{"formula": "HfZr4Ge4", "sg": "P4_12_12, no. 92", "xc": "DFT-r2SCAN", "minimum zirconium–germanium bond distance d_min [angstrom]": 2.66, "minimum hafnium–germanium bond distance d_min [angstrom]": 2.76}
{"formula": "LaBr2F", "sg": "R3m", "xc": "r2SCAN+rVV10", "valence-band separation E_v1 − E_v2 [eV]": 0.19}
{"formula": "PbZrS3", "sg": "Pnma, no. 62", "case": "at a temperature of 300 K", "xc": "DFT-r2SCAN", "lattice thermal conductivity (k_L) [W m⁻¹ K⁻¹]": 1.3, "lattice thermal conductivity κ_l in the absence of isotopic disorder [W m⁻¹ K⁻¹]": 1.3, "κ_lat (grain size 100 nm) [W m⁻¹ K⁻¹]": 1.0, "thermal diffusivity α (lattice only) [mm²/s]": 0.81, "volumetric heat capacity at constant volume [MJ/(m³ K)]": 1.56, "heat-capacity-weighted relative anharmonic linewidth (% of phonon frequency)": 4.7}
{"formula": "BaCaS2O8", "sg": "R-3, no. 148", "xc": "RPA@r2SCAN", "formation energy per atom [eV per atom]": -2.41}
{"formula": "Cs2K4Co2O5", "sg": "P4_2/mnm, no. 136", "xc": "r2SCAN+rVV10", "mass per unit volume [g cm⁻³]": 3.90, "ΔE vs. competing phases [meV per atom]": -9, "cohesion energy [eV per atom]": 3.66}
{"formula": "(110)-oriented Ti2Ru5Al3 surface", "sg": "P2/m, no. 10", "case": "5.5 Å thick", "xc": "DFT-HSE06", "remark": "doubtful: it includes the strain energy of another functional's geometry", "surface formation energy [J m-2]": 3.01}
{"formula": "YPd4Si", "sg": "Cmmm", "xc": "DFT-r2SCAN", "ε_2^inter(3 eV)": 9.7, "ε_2^inter(5 eV)": 5.7}
{"formula": "BaCoOS", "sg": "Cmcm, no. 63", "case": "at a temperature of 600 K", "xc": "DFT-r2SCAN", "median heat-carrier MFP [nm]": 11, "κ-weighted median phonon speed [km s⁻¹]": 2.3, "median heat-carrier lifetime [ps]": 4.4}